Simulation summary

r2SCAN+rVV10 gives InZn2CsCl8 [#148] a hole effective mass in the ab plane of 4.8 m₀.
DFT-PBEsol gives Sc2HfN3 [P-3m1] a lowest zone-center optical phonon frequency (negative if imaginary) of 142.1 1/cm.
r2SCAN+U predicts that CaFeO(AsO4) [P212121] has a largest sphere-integrated spin magnetic moment of 3.83 μ_B, a mean spin splitting ⟨ΔE$_{s}$⟩ of the filled bands (topmost 1 eV) of 0.012 eV, a mean spin splitting ⟨ΔE$_{s}$⟩ of the empty bands (lowest 1 eV) of 0.004 eV and a min E(other magnetic orders) − min E(altermagnetic orders) of 5.3 meV per magnetic atom.
r2SCAN+rVV10 predicts that OsOCl$_{2}$ [Immm, #71] has a B$_{0}$ of 61 GPa.
DFT-PBEsol predicts that LiBiS$_{2}$ [R-3m, #166] has a lowest zone-center optical phonon frequency (negative if imaginary) of -94.67 1/cm, a direction-averaged optical dielectric constant of 7.340, a long-wavelength index of refraction (isotropic average) of 2.709 and a birefringence Δn (n$_{e}$ − n$_{o}$) of -0.950.
DFT-r2SCAN gives TiNi$_{6}$In [P-6m2, #187] a ρλ along the worst axis of 29.8 ×10⁻¹⁶ Ω m².
r2SCAN+rVV10 gives Rb$_{6}$SeI$_{2}$Br$_{2}$ [C2/m, #12] a computed VBM–CBM gap of 1.93 eV.
DFT-r2SCAN predicts that tetragonal Re2NbZr [P4/mmm, #123] ([100], [001] shear strain component = +3.38%) has a density of states within about 0.2 eV of the Fermi energy of 0.577 states/eV per atom, an average band velocity magnitude at E$_{F}$ of 5.443 10⁵ m/s, an elastic strain energy of 5.800 meV per atom and a shear component of the stress tensor of 3.303 GPa.
DFT-r2SCAN gives La$_{2}$Pd$_{2}$Ga$_{3}$ [C2/m, #12] (remark: metallic, and in good metals electrons carry most of the heat) a B/G of 3.18, a longitudinal sound velocity of 3.85 km/s, a shear-wave speed c$_{s}$ of 1.81 km/s, an average sound speed v$_{avg}$ of 2.04 km/s, a Debye temperature of 221 K and an amorphous limit of the lattice thermal conductivity of 0.55 W/(m K).
DFT-r2SCAN gives TlCr$_{3}$Se$_{5}$ [C2/m, #12] a main component V$_{zz}$ of the EFG tensor at Tl of -6.77 ×10²¹ V/m² and a η$_{Q}$(Tl) of 0.14.
DFT-HSE06 gives UY2Tl2S6 [#12] a computed smallest direct gap of 2.60 eV.
PET-OMAD-S (machine-learned potential) predicts that CuAuCdSiTe$_{4}$ [I-4, #82] (remark: without LO-TO splitting) has a highest Γ-point phonon frequency of 336 1/cm.
r2SCAN+rVV10 gives SrAgBiS$_{3}$ [P2$_{1}$/m, #11] an E(VB) − E(VB−1) of 0.21 eV.
r2SCAN+rVV10 gives the Pm-3m TiRu(110)/Pm-3m NdHg(110) interface a work per unit area to separate the interface into two free surfaces of 2.87 J/m², a shortest interfacial contact distance of 2.67 Å and a contact potential difference of 1.09 eV.
DFT-r2SCAN predicts that CaAu$_{2}$GaGe [P4/nmm, #129] has a L* (CIELAB colour) of 79, an a* (CIELAB colour) of -3, a yellowness (b*) of 8 and a chroma C* of 8.
DFT-r2SCAN predicts that a (10-10)-oriented surface of MgNH [P6/m, #175] (H-terminated, with MgN beneath, from the bulk band edges) has a surface ionisation energy of 4.60 eV.
DFT-r2SCAN gives Ni$_{2}$Cu$_{2}$Zn$_{7}$ [Imm2, #44] a spectral reflectance R(λ) at 450 nm of 57 %, a spectral reflectance R(λ) at 550 nm of 59 %, a spectral reflectance R(λ) at 633 nm of 67 % and a spectral reflectance R(λ) at 650 nm of 69 %.
r2SCAN and r2SCAN+rVV10 predicts that BaCaMgSbAs [Cmc2$_{1}$, #36] (remark: signs depend on the cell's orientation) has a Pockels coefficient r$_{33}$ of 2.24 pm/V, a Pockels coefficient r$_{51}$ of 0.98 pm/V, a Pockels coefficient r$_{13}$ of 0.72 pm/V, a Pockels coefficient r$_{42}$ of -0.41 pm/V and a Pockels coefficient r$_{23}$ of -0.21 pm/V.
DFT-r2SCAN gives Y$_{8}$NiCu$_{2}$ [C2/m, #12] a 4d-projected local density of states at the Fermi level per eV per yttrium atom of 0.77, a 3d-projected local density of states at the Fermi level per eV per nickel atom of 0.39 and a 3d-projected local density of states at the Fermi level per eV per copper atom of 0.076.
DFT-r2SCAN gives β′-MoO3 [P21/c] (+2% biaxial strain in the (001) plane, other dimensions held) a lowest zone-center optical phonon frequency (negative if imaginary) of -91.45 1/cm, a direction-averaged optical dielectric constant of 5.277 and a long-wavelength index of refraction (isotropic average) of 2.297. Experiment gives unstrained MoO3 (Pnma) an electronic permittivity of 5.7 and a refractive index of 2.3.
B1WC predicts that Y$_{2}$ScAg$_{3}$O$_{6}$ [C2/m, #12] has a computed VBM–CBM gap of 3.63 eV.
r2SCAN+U gives ZnFeGaO4 [Imma] a highest lattice vibrational frequency of 683 1/cm, an average phonon wavenumber of 360 1/cm, a T$_{D}$ derived from the average phonon frequency of 691 K, a max. phononic bandgap width of 0 1/cm, an E$_{ZPE}$ of 67.0 meV per atom and a specific heat capacity at constant volume c$_{V}$ (T = 298 K) of 0.524 J g⁻¹ K⁻¹.
r2SCAN50 gives Cd8S6SeTe [R3m] (+1% uniaxial strain along [0001]) a volume per atom of 26.5 Å^3/atom.
r2SCAN+rVV10 shifted to the HSE06 gap predicts that C13H14CdCl2N2 [P2/c] has a direct absorption edge (α = 1 μm⁻¹) of 4.19 eV, a computed blueshift of the absorption onset from the bandgap of 0.36 eV, a direct absorption edge (α = 10 μm⁻¹) of 4.30 eV, a direct optical absorption coefficient α at λ = 589 nm of 0.00 per μm and an ideal PCE at 0.5 μm absorber thickness (direct transitions only) of 0.0 %.
DFT-r2SCAN predicts that Ta$_{6}$V$_{3}$Fe$_{3}$C$_{2}$ [Imm2, #44] has a formation enthalpy of -0.32 eV atom⁻¹.
DFT-r2SCAN gives Sc$_{4}$Ir$_{2}$Au [R-3m, #166] a 3d-projected electron count per Sc site in the occupied bands of 1.8, a centroid of the occupied Sc 3d PDOS (E$_{F}$ = 0) of -2.29 eV, a 5d-projected electron count per Ir site in the occupied bands of 8.2, a centroid of the occupied Ir 5d PDOS (E$_{F}$ = 0) of -2.82 eV, a 5d-projected electron count per Au site in the occupied bands of 9.5 and a centroid of the occupied Au 5d PDOS (E$_{F}$ = 0) of -5.63 eV.
DFT-r2SCAN predicts that BeCr$_{2}$S$_{4}$ [Fd-3m, #227] has a formation enthalpy of -1.10 eV atom⁻¹.
DFT-r2SCAN gives Y$_{2}$Bi$_{2}$O$_{7}$ [Cm, #8] (remark: signs depend on the cell's orientation) a second harmonic generation (SHG) coefficient d$_{13}$ of 7.95 pm/V, a second harmonic generation (SHG) coefficient d$_{12}$ of 6.94 pm/V, a second harmonic generation (SHG) coefficient d$_{11}$ of 6.22 pm/V, a second harmonic generation (SHG) coefficient d$_{32}$ of -3.43 pm/V, a second harmonic generation (SHG) coefficient d$_{33}$ of -2.46 pm/V and a second harmonic generation (SHG) coefficient d$_{31}$ of -2.43 pm/V.
DFT-r2SCAN gives Co$_{2}$GaB$_{2}$ [Immm, #71] a volume per atom of 9.6 Å^3/atom.
HSEsol gives CdHgZn$_{6}$TeSe$_{7}$ [Cm, #8] a computed VBM–CBM gap of 1.32 eV.
r2SCAN with spin–orbit coupling predicts that chalcopyrite AgGaSe$_{2}$ (remark: The undoped crystal's own electrons and holes change the coefficient by 10 μV/K or more up to 10¹⁸ per cm³ at 900 K, and the second set's often at heavier doping and lower temperature too. Those values hang on the gap, and on giving electrons and holes the same relaxation time. r2SCAN usually makes a gap too narrow. HSE06 gives these bands a gap of 1.37 eV) has a ratio of a-axis electrical conductivity to relaxation time at 600 K without doping of 0.0014 ×10¹⁸ per Ω m s, a ratio of a-axis electrical conductivity to relaxation time at 900 K without doping of 0.040 ×10¹⁸ per Ω m s, an intrinsic σ/τ along c at 600 K of 0.0016 ×10¹⁸ per Ω m s and an intrinsic σ/τ along c at 900 K of 0.044 ×10¹⁸ per Ω m s.
r2SCAN+U gives scheelite ErCrO$_{4}$ an electron DOS effective mass of 2.4 m₀, a N$_{c}$ at 300 K of 9.6e+19 cm^-3, an energy offset of the next same-spin conduction band of 0.98 eV, a valence-band hole effective mass of 5.2 m₀, a valence-band density-of-states effective mass of 12 m₀ and a N$_{v}$ at 300 K of 1.1e+21 cm^-3.